| Formula | Symmetry | Theory | V_zz at the Ag nucleus [×10²¹ V/m²] | EFG asymmetry parameter η at the Ag site | V_zz at the Ac nucleus [×10²¹ V/m²] | EFG asymmetry parameter η at the Ac site | V_zz at the B nucleus [×10²¹ V/m²] | EFG asymmetry parameter η at the B site |
|---|---|---|---|---|---|---|---|---|
| AcAg2BS4 | I222 | r2SCAN meta-GGA | 12.5 | 0.23 | -17.4 | 0.07 | 0.23 | 0.13 |